Computed values

B2NP (P-4m2) / r²SCAN+D3(BJ) / static dielectric constant 10
Cd2SrBa3S6 (Cm) / r2SCAN / static dielectric constant 15
antifluorite dilithium polonide / PBEsol / static dielectric constant 9
PrTlTe2 (R-3m) / r²SCAN and r²SCAN+rVV10 / static dielectric constant 20
SnMg2SiN4 (P2221) / PBEsol / static dielectric constant 10
GaAl3P3As (Pmm2) / PBEsol / static dielectric constant 11
Y2H2O2SeS (Pm) / PBEsol / static dielectric constant 11
AlInCuLiTe4 (I-4), +3% axial strain in the [110] direction / PBEsol (remark: doubtful) / static dielectric constant 11
Ga3AlGeO8 (Cm) / PBEsol / static dielectric constant 10
K2NaNiF6 (I4/mmm) / r²SCAN+U and HSE06 / static dielectric constant 6
Cs3AlGe2O7 (C2/c) / r2SCAN / static dielectric constant 7
CdBa2B6O12 (R-3) / r2SCAN / static dielectric constant 7
CsUF6 (R-3) / r²SCAN+U and HSE06 / static dielectric constant 5
Al4GaN5 (Immm) / r²SCAN+D3(BJ)-ATM / static dielectric constant 21
SrBa4N2S2 (C2/m) / r2SCAN (remark: doubtful) / static dielectric constant 23